First-principles data

We ran r2SCAN+D3(BJ) on ZrSn2S5Se (P3m1) (-1.6% biaxial strain in the (0001) plane) and found that its minimum optical phonon frequency ω_min at the Γ point (imaginary modes negative) is 20.99 1/cm.

We ran HSE on BeAg2TiS4 (No. 121) (-1% uniaxial strain along [100]) and found that its minimum optical phonon frequency ω_min at the Γ point (imaginary modes negative) is 52.00 1/cm.